tetragonal Mg2AuCu [P4/mmm, tetragonal] by optB88-vdW → volume 16.9 Å³ per atom
K2BaPuO6 [P21/c] by DFT-r2SCAN → volume 17.7 Å³ per atom